{"formula": "Ba27O26(O2)", "sg": "I4/mmm", "xc": "DFT (r2SCAN)", "unit-cell volume [Å³]": 2318, "number of formula units Z": 2}
{"formula": "La6As2P3Te", "sg": "C2/m", "xc": "hybrid DFT (HSE06)", "unit-cell volume [Å³]": 699.2, "number of formula units Z": 2}
{"formula": "K2ScNpTe4", "sg": "P2/m", "xc": "r2SCAN+rVV10", "unit-cell volume (8 atoms) [Å³]": 275.5}
{"formula": "ZrS2IBr", "sg": "P-1", "xc": "r2SCAN+rVV10", "unit-cell volume [Å³]": 285.2, "number of atoms in the cell": 10}
{"formula": "CaGa3Al4", "sg": "P4/mmm", "xc": "DFT (r2SCAN)", "unit-cell volume (8 atoms) [Å³]": 155.9, "volume per atom [Å³]": 19.49}
{"formula": "MgInSnSb", "sg": "P4mm", "xc": "PET-MAD-S 1.6 (machine-learned potential)", "unit-cell volume [Å³]": 102.1, "number of atoms in the cell": 4, "volume per atom [Å³]": 25.52}
{"formula": "MnFeNi2", "sg": "I-4m2", "xc": "DFT (PBE)", "unit-cell volume (8 atoms) [Å³]": 94.45}
{"formula": "NiO2", "sg": "Fd-3m", "xc": "DFT (LDA)", "unit-cell volume (Z = 16) [Å³]": 465.6, "volume per atom [Å³]": 9.699}